First-principles data

We ran r2SCAN + SOC on hexagonal Ni₃RuRh₃ (P6₃/m, #176) and found that its orbital moments (spins along c, Ni) is 0.049 μB, its orbital moments (spins along a, Ni) is 0.053 μB and its orbital moments (spins along a, Ru) is -0.009 μB.

We ran r2SCAN + SOC on tetragonal Ni₂RhCu (I4/mmm, #139) and found that its orbital moments (spins along c, Ni) is 0.050 μB, its orbital moments (spins along a, Ni) is 0.047 μB and its orbital moments (spins along a, Cu) is 0.003 μB.

When trigonal K₃Mg₂VF₉ (P-3m1, #164) is calculated with r2SCAN + SOC, the orbital moments (spins along c, V) is -0.025 μB and the orbital moments (spins along a, V) is -0.025 μB.

We ran r2SCAN + SOC on NiPdPtAl (Pmmm) and found that its orbital moments (spins along c, Pt) is 0.027 μB and its orbital moments (spins along b, Pd) is 0.006 μB.

When tetragonal Mn₂Co₂Ir₂AlSi (P-4m2, #115) is calculated with r2SCAN + SOC, the orbital moments (spins along c, Al) is 0.002 μB and the orbital moments (spins along c, Si) is 0.003 μB.

We ran r2SCAN + SOC on V4Cr3Fe (P4/mmm) and found that its orbital moments (spins along c, V) is -0.020 μB and its orbital moments (spins along a, V) is -0.020 μB.

We ran r2SCAN + SOC on tetragonal YVPt₆ (P4/mmm, #123) and found that its orbital moments (spins along c, V) is 0.065 μB and its orbital moments (spins along a, V) is 0.033 μB.

When orthorhombic CaYNiS₃ (Cmcm, #63) is calculated with r2SCAN + SOC, the orbital moments (spins along c, Ni) is 0.107 μB and the orbital moments (spins along b, Ni) is 0.054 μB.

When trigonal KPbCrF₆ (P-31c, #163) is calculated with r2SCAN + SOC, the orbital moments (spins along c, Cr) is -0.032 μB and the orbital moments (spins along [1 −1 0], Cr) is -0.031 μB.

When cubic Fe₂Pd (Fd-3m, #227) is calculated with r2SCAN + SOC, the orbital moments (spins along a, Fe) is 0.037 μB and the orbital moments (spins along a, Pd) is 0.030 μB.

When hexagonal NiCu₃ (P-6m2, #187) is calculated with r2SCAN + SOC, the orbital moments (spins along c, Ni) is 0.038 μB and the orbital moments (spins along a, Ni) is 0.029 μB.

When tetragonal Sc₃Co₂Pt (P4/mmm, #123) is calculated with r2SCAN + SOC, the orbital moments (spins along c, Co) is 0.040 μB, the orbital moments (spins along c, Pt) is 0.001 μB, the orbital moments (spins along a, Co) is 0.043 μB and the orbital moments (spins along a, Pt) is 0.021 μB.

We ran r2SCAN + SOC on tetragonal TaCo₂Ni (I-4m2, #119) and found that its orbital moments (spins along c, Ni) is -0.007 μB.

When RbSrVBr6 (P-31c) is calculated with r2SCAN + SOC, the orbital moments (spins along c, V) is 0.007 μB and the orbital moments (spins along [1 −1 0], V) is -0.033 μB.

We ran r2SCAN + SOC on orthorhombic FePd₁₄Au (Amm2, #38) and found that its orbital moments (spins along b, Au) is 0.035 μB and its orbital moments (spins along c, Au) is 0.038 μB.

We ran r2SCAN + SOC on Mn2Co5GeB2 (P4/mbm) and found that its orbital moments (spins along c, Ge) is 0.003 μB and its orbital moments (spins along a, Ge) is 0.001 μB.